* ZnMg2As2 (space group Ibam, #72): r2SCAN linear pressure coefficient of E_g 23.7 meV/GPa, computed derivative of the band gap with respect to ln V -1.52 eV, computed V(∂E_g^dir/∂V) -1.58 eV, K 64.3 GPa
* MnCs3F7 (space group P4/mbm, #127): r2SCAN+U linear pressure coefficient of E_g -19.9 meV/GPa, computed derivative of the band gap with respect to ln V 0.52 eV, computed V(∂E_g^dir/∂V) 0.54 eV, d(log moment)/d(log volume) 0.04, K 26.2 GPa
* CuAsF6 (space group P-31c): r2SCAN linear pressure coefficient of E_g -15.4 meV/GPa, computed derivative of the band gap with respect to ln V 0.33 eV, computed V(∂E_g^dir/∂V) 0.33 eV, K 21.7 GPa
* RuAlSr2O6 (space group Fm-3m, #225): r2SCAN linear pressure coefficient of E_g -9.9 meV/GPa, computed derivative of the band gap with respect to ln V 1.84 eV, computed V(∂E_g^dir/∂V) 1.24 eV, d(log moment)/d(log volume) 0.20, K 186 GPa
* CuLaSrO4 (space group I4mm, #107): r2SCAN linear pressure coefficient of E_g -3.3 meV/GPa, computed derivative of the band gap with respect to ln V 0.49 eV, computed V(∂E_g^dir/∂V) 0.49 eV, d(log moment)/d(log volume) 0.15, K 147 GPa
* VNaF3 (space group Pnma, #62): r2SCAN+U linear pressure coefficient of E_g 39.6 meV/GPa, computed derivative of the band gap with respect to ln V -2.84 eV, computed V(∂E_g^dir/∂V) -2.94 eV, d(log moment)/d(log volume) 0.05, K 71.6 GPa
* MgFeSi2O6 (space group C2/c): r2SCAN+U linear pressure coefficient of E_g -7.3 meV/GPa, computed derivative of the band gap with respect to ln V 0.88 eV, computed V(∂E_g^dir/∂V) 0.84 eV, d(log moment)/d(log volume) 0.01, K 120 GPa
* sulvanite-type Cu3VTe4 (space group P-43m): r2SCAN+rVV10 linear pressure coefficient of E_g -12.7 meV/GPa, computed derivative of the band gap with respect to ln V 0.47 eV, computed V(∂E_g^dir/∂V) -0.10 eV, K 37.0 GPa
* C4H7AgN2O3 (space group C2221, #20): r2SCAN+rVV10 linear pressure coefficient of E_g -24.3 meV/GPa, computed derivative of the band gap with respect to ln V 0.68 eV, computed V(∂E_g^dir/∂V) 0.73 eV, K 28.1 GPa
* ZnC4N2H4I2 (space group P21/m, #11): r2SCAN+rVV10 linear pressure coefficient of E_g -69.5 meV/GPa, computed derivative of the band gap with respect to ln V 0.81 eV, computed V(∂E_g^dir/∂V) 0.81 eV, K 11.6 GPa
* IrPSe (space group Pca21): r2SCAN linear pressure coefficient of E_g -4.7 meV/GPa, computed derivative of the band gap with respect to ln V 0.86 eV, computed V(∂E_g^dir/∂V) -2.45 eV, K 182 GPa
* CoCuF6 (space group P-1, #2): r2SCAN+U linear pressure coefficient of E_g 4.3 meV/GPa, computed derivative of the band gap with respect to ln V -0.15 eV, computed V(∂E_g^dir/∂V) -0.09 eV, d(log moment)/d(log volume) -0.13, K 35.5 GPa
* Cd2ZnO3 (space group Imm2): r2SCAN linear pressure coefficient of E_g -1.2 meV/GPa, computed derivative of the band gap with respect to ln V 0.14 eV, computed V(∂E_g^dir/∂V) 0.14 eV, K 119 GPa
* CuYBaTeS2 (space group Cmcm, #63): r2SCAN+rVV10 linear pressure coefficient of E_g 13.5 meV/GPa, computed derivative of the band gap with respect to ln V -0.57 eV, computed V(∂E_g^dir/∂V) -0.88 eV, K 42.7 GPa
* C5H6S4 (space group C2/c, #15): r2SCAN+rVV10 linear pressure coefficient of E_g -96.8 meV/GPa, computed derivative of the band gap with respect to ln V 1.04 eV, computed V(∂E_g^dir/∂V) 0.84 eV, K 10.8 GPa
* Sn4Zn3CaO12 (space group Im-3, #204): r2SCAN linear pressure coefficient of E_g 38.6 meV/GPa, computed derivative of the band gap with respect to ln V -7.52 eV, computed V(∂E_g^dir/∂V) -7.49 eV, K 195 GPa
* Zn2P2Se6 (space group C2/m): r2SCAN+rVV10 linear pressure coefficient of E_g 45.8 meV/GPa, computed derivative of the band gap with respect to ln V -1.19 eV, computed V(∂E_g^dir/∂V) 0.78 eV, K 25.9 GPa
* scheelite-type HfSiO4 (space group I41/a): r2SCAN linear pressure coefficient of E_g 15.5 meV/GPa, computed derivative of the band gap with respect to ln V -3.92 eV, computed V(∂E_g^dir/∂V) -3.06 eV, K 254 GPa
* MoCrBa2O6 (space group I4/mmm, #139): r2SCAN+U linear pressure coefficient of E_g -7.0 meV/GPa, computed derivative of the band gap with respect to ln V 1.18 eV, computed V(∂E_g^dir/∂V) 1.18 eV, d(log moment)/d(log volume) 0.39, K 169 GPa
* BaZrAs2O8 (space group P-3, #147): r2SCAN linear pressure coefficient of E_g -8.2 meV/GPa, computed derivative of the band gap with respect to ln V 0.26 eV, K 32.2 GPa
* Ca2MnO4 (space group I4/mmm): r2SCAN+U linear pressure coefficient of E_g 30.3 meV/GPa, computed derivative of the band gap with respect to ln V -4.81 eV, computed V(∂E_g^dir/∂V) -4.81 eV, d(log moment)/d(log volume) 0.40, K 159 GPa
* BiCoTi (space group F-43m, #216): r2SCAN linear pressure coefficient of E_g 7.5 meV/GPa, computed derivative of the band gap with respect to ln V -1.01 eV, computed V(∂E_g^dir/∂V) -2.21 eV, K 136 GPa
* Al3Fe5Ca8O20 (space group P1, #1): r2SCAN+U linear pressure coefficient of E_g -25.2 meV/GPa, computed derivative of the band gap with respect to ln V 3.60 eV, computed V(∂E_g^dir/∂V) 3.61 eV, d(log moment)/d(log volume) 0.04, K 143 GPa
* C6H4LiNO3 (space group C2/c, #15): r2SCAN+rVV10 linear pressure coefficient of E_g -62.3 meV/GPa, computed derivative of the band gap with respect to ln V 0.98 eV, computed V(∂E_g^dir/∂V) 1.24 eV, K 15.7 GPa
* Al4CdSb4S (space group R3m, #160): r2SCAN+rVV10 linear pressure coefficient of E_g 21.6 meV/GPa, computed derivative of the band gap with respect to ln V -1.23 eV, computed V(∂E_g^dir/∂V) -1.23 eV, K 57.1 GPa
* Nb2Pt3S8 (space group Pbam): r2SCAN linear pressure coefficient of E_g -75.0 meV/GPa, computed derivative of the band gap with respect to ln V 2.19 eV, computed V(∂E_g^dir/∂V) 1.65 eV, K 29.2 GPa